DFT results

## RbCs2As2Cl9 in #164
r2SCAN+rVV10 shifted to the HSE06 gap results
refractive index at 589 nm (E ⊥ c): 2.16
refractive index n_c at 589 nm: 2.15

## Zn2OS in #122
r2SCAN results
remark: signs depend on the cell's orientation
linear EO (Pockels) coefficient r41: -0.59 pm/V
linear EO (Pockels) coefficient r63: -0.53 pm/V

## Pb2SrO2Se in #11
r2SCAN results
vibrational contribution to the free energy at 50 K: 33 meV per atom
vibrational contribution to the free energy at 100 K: 27 meV per atom
vibrational contribution to the free energy at 200 K: 4 meV per atom
vibrational contribution to the free energy at 298 K: -30 meV per atom
vibrational contribution to the free energy at 600 K: -176 meV per atom
vibrational contribution to the free energy at 1000 K: -427 meV per atom

## Ag(111) on a ReB2(11−20) substrate
r2SCAN+rVV10 results
work of separation W_sep: 2.77 J/m²
work of adhesion (lesser of the work of separation and twice the metal surface energy): 2.48 J/m²
contact angle: 0 degrees
interface spacing: 2.11 Å

## InPrSe2 in #38
PBEsol results
calculated band gap: 0.00 eV

## Ni3Au2AgSb2 in Amm2
PET-OMat-S (machine-learned potential) results
formation energy: 0.09 eV/atom

## Ta3LaO9 in #12, CB electrons
HSE06 + SOC results
Seebeck coefficient S at T = 600 K and doping concentration 1e+18 cm⁻³: -586 μV/K
Seebeck coefficient S at T = 600 K and doping concentration 1e+19 cm⁻³: -389 μV/K
Seebeck coefficient S at T = 600 K and doping concentration 1e+20 cm⁻³: -202 μV/K
Seebeck coefficient S at T = 600 K and doping concentration 1e+21 cm⁻³: -53 μV/K

## Ga3Pt2La3 in #189
r2SCAN results
σ_abs/V for a small spherical nanoparticle in water at λ = 400–700 nm: 22 μm²/μm³
σ_abs/V for a small spherical nanoparticle in water at λ = 700–1350 nm: 4.2 μm²/μm³

## Ga2Ni3Mn in #123
r2SCAN results
volume per atom: 12.1 Å³ per atom

## RhAl0.5In0.5 in Pm-3m, random alloy
r2SCAN results
mean nearest-neighbor Rh–Al bond distance: 2.64 Å
mean nearest-neighbor Rh–In bond distance: 2.74 Å

## CsMgH3 in R-3m, Ba on Cs's site, site 6c at 0 0 0.21
r2SCAN with HSE06 band edges results
remark: further charges may be stable
number of unpaired spins in charge state +1: 0.00
number of unpaired spins in charge state 0: 1

## Ni7P6O24 in #12
HSE06 results
max abs(m) in Ni atomic spheres: 1.68 Bohr magnetons

## V2BaO6 in #12
r2SCAN results
static dielectric constant ε_0: 14.0
measured: V2BaO6 (C222): static permittivity 11.2 (ceramic, microwave, sintered at 550 C for 1 h)

## ordered Sr0.5Ca0.5Ag2 in #44
r2SCAN results
nearest-neighbour Ag–Ag distance: 2.77 Å
nearest-neighbour Ca–Ag distance: 3.25 Å
nearest-neighbour Sr–Ag distance: 3.27 Å

## SnPt3La4 in #25
r2SCAN results
R at λ = 450 nm: 45 %
R at λ = 550 nm: 44 %
R at λ = 633 nm: 48 %
R at λ = 650 nm: 49 %

## Ni2CoCa4C5 in #12
r2SCAN+rVV10 results
formation energy: -0.23 eV/atom